Computed values

Compound & Symmetry & Case & Functional & RMS displacement of Zn along one axis at 298 K (r2SCAN) [Å] \\
\hline
monoclinic Ca$_{5}$ZnO$_{6}$ & C2/m, No. 12 & element: Zn & r2SCAN, harmonic & 0.151 \\